Computed values

Task: estimate the r2SCAN+D4 result for orthorhombic AgAlSeS (I2_12_12_1).
Answer: magnetic moment 0.00 μB per formula unit

Task: estimate the r2SCAN result for tetragonal CrRu2ZnN (P4/mmm) (remark: another spin order may be lower).
Answer: net moment m per formula unit 2.44 Bohr magnetons

Q: What does r2SCAN give for orthorhombic Au4PbSb3 (Imm2)?
A: The total magnetic moment is 0.00 μB/formula unit.

Task: estimate the r2SCAN+rVV10 result for tetragonal Ba4SmSbS4 (I4/m) (remark: 4f moments left out).
Answer: total magnetic moment per formula unit 0.00 μB

Q: What does LDA+U give for tetragonal La2AlFeO6 (P4/mmm) (remark: another spin order may be lower)?
A: The net moment per formula unit is 4.97 μB.

Q: What does r2SCAN give for cubic CaMnH3 (Pm-3m)?
A: The net moment is 3.32 μB/formula unit.

Task: estimate the r2SCAN+U result for dolomite-type MnSn(BO3)2.
Answer: net magnetic moment 0.00 μB/formula unit

Q: What does SCAN give for Sr2Ba2IrRhO8 (Amm2) (remark: another spin order may be lower)?
A: The net moment is 2.05 μB/formula unit.